Simulation summary

Compound	Symmetry	Method	Remark	Result
Mn₈CrVZr₆	I4/mmm	PBEsol	doubtful	unit cell volume 462.8 Å³; number of formula units Z 2
zinc blende scandium nitride	-	r2SCAN	-	unit cell volume (8 atoms) 115.6 Å³
Sc₃BO₆	Pnma	r2SCANh	-	unit cell volume 431.2 Å³; number of formula units Z 4
ZrMo₂N	Cmmm	HISS	-	unit cell volume (Z = 2) 115.6 Å³; volume per atom 14.45 Å³
SrCa(CO3)2	P21/m	r2SCAN	-	unit cell volume 250.6 Å³; number of formula units Z 2; volume per atom 12.53 Å³
AsSe2	C2	r2SCAN+rVV10	-	unit cell volume (Z = 8) 636.2 Å³
La4In3Si	Pmm2	r2SCAN	-	unit cell volume 251.3 Å³; number of atoms in the cell 8
V6AgAu	Pm-3	PET-MAD-S 1.6 (machine-learned potential)	-	unit cell volume (8 atoms) 114.5 Å³